According to r²SCAN, Ir4Zn3Zr2 [C2/m] has a cell volume of 278.3 Å³ and a number of formula units Z of 2.

According to rev-vdW-DF2, Al2TaZn [P4/mmm] has a volume of the unit cell of 61.67 Å³, a number of formula units Z of 1 and a volume per atom of 15.42 Å³.

At the r2SCAN+rVV10 level, AgFrS3Th [Cmcm] shows a volume of the unit cell (Z = 4) of 697.7 Å³.

At the EAM (force field) level, ZrTi2Ag [P4/mmm] shows a volume of the conventional unit cell of 76.72 Å³ and a number of atoms in the cell of 4.